Ni2Ga3Sb in R3m
functional: r2SCAN
ΔE_f: -0.3 eV atom⁻¹

In₅La₂Zn₃ in C2
functional: r2SCAN
ΔE_f: -0.4 eV atom⁻¹

beta-quartz-type aluminum orthophosphate
functional: PBEsol
ΔE_f: -2.7 eV atom⁻¹
measured: AlPO4 (berlinite, P3121): formation enthalpy = -1692 kJ/mol (298 K)

AgZn₅ in Cmmm
functional: PET-OMat-S (machine-learned potential)
ΔE_f: 0.0 eV atom⁻¹

In₅IrY in P4/mmm
functional: r2SCAN
ΔE_f: -0.5 eV atom⁻¹

BiRhS in P2₁3
functional: r2SCAN
ΔE_f: -0.5 eV atom⁻¹

Ga₂InN₅Sc₂ in Immm
functional: HSE06
ΔE_f: -0.7 eV atom⁻¹

Br₈MgTl₆ in Fm3̄m
functional: r2SCAN+rVV10
ΔE_f: -1.1 eV atom⁻¹

PtTi₄Zr in Cmmm
functional: PET-OMat-S (machine-learned potential)
ΔE_f: -0.3 eV atom⁻¹

Al₄PdPt₂ in C2/m
functional: PBEsol
ΔE_f: -0.7 eV atom⁻¹

Sc5Al3 in I4/mmm
functional: r2SCAN
ΔE_f: -0.4 eV atom⁻¹

Ba₂CdF₆ in Immm
functional: r2SCAN
ΔE_f: -3.6 eV atom⁻¹